Simulation summary

Ba2Au7Ga2 [C2/m] by DFT-r2SCAN -> abs(CQ) for Ga 25.1 MHz, highest ν_NQR(Ga) 13.9 MHz